Computed values

Crystal, Space group, System, Method, Remark, Result
NbTaLi2O6, "P4mm, #99", -, DFT-r2SCAN, -, bulk modulus B_0 135 GPa
Sn2PtRh2, "Cmc2_1, #36", -, DFT-r2SCAN, -, Rh 4d projected DOS at the Fermi level (states/eV per Rh atom) 0.62; Pt 5d projected DOS at the Fermi level (states/eV per Pt atom) 0.21; Sn 5s projected DOS at the Fermi level (states/eV per Sn atom) 0.063; Sn 5p projected DOS at the Fermi level (states/eV per Sn atom) 0.19
Al4CdSb4S, "R3m, #160", "Cd vacancy (V_Cd), in the growth that favours it most", r2SCAN+rVV10 with HSE06 band edges, further charges may be stable, defect formation energy at the valence band maximum (q = -1) 2.68 eV; defect formation energy at the valence band maximum (q = -2) 2.80 eV
Sr2RhCu2, Immm, -, DFT-r2SCAN, -, shear modulus 23.5 GPa; elastic modulus 61.8 GPa; ν 0.31; theoretical density 6.10 g/cm^3; modulus of hydrostatic compression 53.6 GPa; elastic anisotropy index Aᵁ 1.1